{"compound": "Cu2GeSe3", "space_group": "Cc", "method": "r2SCAN + SOC", "remark": "The undoped crystal's own electrons and holes change the coefficient by 10 μV/K or more up to 10¹⁹ per cm³ at 300 K, up to 10²⁰ at 600 K and up to 10²⁰ at 900 K, and the second set's often at heavier doping and lower temperature too. Those values, of which some even have their sign reversed, hang on the gap, and on giving electrons and holes the same relaxation time. r2SCAN usually makes a gap too narrow. HSE06 gives these bands a gap of 0.42 eV", "undoped thermopower at 300 K with ∇T along the direction of best electrical conduction [μV K⁻¹]": 10, "undoped thermopower at 600 K with ∇T along the direction of best electrical conduction [μV K⁻¹]": 8, "undoped thermopower at 900 K with ∇T along the direction of best electrical conduction [μV K⁻¹]": -6, "300 K undoped thermopower along the axis of second-highest σ [μV K⁻¹]": -148, "600 K undoped thermopower along the axis of second-highest σ [μV K⁻¹]": -111, "900 K undoped thermopower along the axis of second-highest σ [μV K⁻¹]": -48}
{"compound": "GeSb₂Se₄", "space_group": "R-3m, #166", "method": "r2SCAN + SOC", "remark": "The undoped crystal's own electrons and holes change the coefficient by 10 μV/K or more up to 10¹⁹ per cm³ at 600 K and up to 10¹⁹ at 900 K, and the second set's often at heavier doping and lower temperature too. Those values hang on the gap, and on giving electrons and holes the same relaxation time. r2SCAN usually makes a gap too narrow. HSE06 gives these bands a gap of 0.30 eV", "thermopower S (undoped, T = 300 K) [μV K⁻¹]": -25, "thermopower S (undoped, T = 600 K) [μV K⁻¹]": 23, "thermopower S (undoped, T = 900 K) [μV K⁻¹]": 33}
{"compound": "CuAlTeS", "space_group": "I2₁2₁2₁, #24", "method": "r2SCAN + SOC", "remark": "The undoped crystal's own electrons and holes change the coefficient by 10 μV/K or more up to 10¹⁸ per cm³ at 900 K, and the second set's often at heavier doping and lower temperature too. Those values hang on the gap, and on giving electrons and holes the same relaxation time. r2SCAN usually makes a gap too narrow. HSE06 gives these bands a gap of 1.65 eV", "thermopower S (undoped, T = 600 K) [μV K⁻¹]": -550, "thermopower S (undoped, T = 900 K) [μV K⁻¹]": -387}
{"compound": "BaPtS2", "space_group": "Cmcm", "method": "r2SCAN + SOC", "remark": "The undoped crystal's own electrons and holes change the coefficient by 10 μV/K or more up to 10¹⁹ per cm³ at 300 K, up to 10²⁰ at 600 K and up to 10²⁰ at 900 K, and the second set's often at heavier doping and lower temperature too. Those values, of which some even have their sign reversed, hang on the gap, and on giving electrons and holes the same relaxation time. r2SCAN usually makes a gap too narrow. HSE06 gives these bands a gap of 0.92 eV", "Seebeck coefficient along a at zero doping and T = 300 K [μV K⁻¹]": -316, "Seebeck coefficient along a at zero doping and T = 600 K [μV K⁻¹]": -342, "Seebeck coefficient along a at zero doping and T = 900 K [μV K⁻¹]": -311, "intrinsic Seebeck coefficient along the b axis at 300 K [μV K⁻¹]": -460, "intrinsic Seebeck coefficient along the b axis at 600 K [μV K⁻¹]": -331, "intrinsic Seebeck coefficient along the b axis at 900 K [μV K⁻¹]": -292}
{"compound": "YMgIn", "space_group": "P-62m, #189", "method": "r2SCAN + SOC", "remark": "The undoped crystal's own electrons and holes change the coefficient by 10 μV/K or more up to 10²⁰ per cm³ at 300 K, up to 10²¹ at 600 K and up to 10²¹ at 900 K, and the second set's often at heavier doping and lower temperature too. Those values, of which some even have their sign reversed, hang on the overlap, and on giving electrons and holes the same relaxation time. r2SCAN can close a real gap. HSE06 gives these bands no gap", "thermopower S (undoped, T = 300 K) [μV K⁻¹]": -14, "thermopower S (undoped, T = 600 K) [μV K⁻¹]": -24, "thermopower S (undoped, T = 900 K) [μV K⁻¹]": -24}
{"compound": "PrPt₃B", "space_group": "P4mm, #99", "method": "r2SCAN + SOC", "remark": "The undoped crystal's own electrons and holes change the coefficient by 10 μV/K or more up to 10²¹ per cm³ at 300 K, up to 10²¹ at 600 K and up to 10²¹ at 900 K, and the second set's often at heavier doping and lower temperature too. Those values, of which some even have their sign reversed, hang on the overlap, and on giving electrons and holes the same relaxation time. r2SCAN can close a real gap. In the DFT code and without spin-orbit coupling, HSE06 gives these bands no gap", "thermopower S (undoped, T = 300 K) [μV K⁻¹]": -2, "thermopower S (undoped, T = 600 K) [μV K⁻¹]": -4, "thermopower S (undoped, T = 900 K) [μV K⁻¹]": -4}
{"compound": "CuAuSe₄", "space_group": "P2₁/m, #11", "method": "r2SCAN + SOC", "remark": "The undoped crystal's own electrons and holes change the coefficient by 10 μV/K or more up to 10¹⁹ per cm³ at 300 K, up to 10²⁰ at 600 K and up to 10²⁰ at 900 K, and the second set's often at heavier doping and lower temperature too. Those values, of which some even have their sign reversed, hang on the gap, and on giving electrons and holes the same relaxation time. r2SCAN usually makes a gap too narrow. HSE06 gives these bands a gap of 0.52 eV", "thermopower S (undoped, T = 300 K) [μV K⁻¹]": -69, "thermopower S (undoped, T = 600 K) [μV K⁻¹]": -46, "thermopower S (undoped, T = 900 K) [μV K⁻¹]": -42}
{"compound": "Ca₅P₈", "space_group": "C2/m, #12", "method": "HSE06 + SOC", "undoped thermopower at 900 K with ∇T along the direction of best electrical conduction [μV K⁻¹]": -544, "900 K undoped thermopower along the axis of second-highest σ [μV K⁻¹]": -336, "Seebeck coefficient S of the undoped material at 900 K along the principal axis of lowest conductivity [μV K⁻¹]": -377}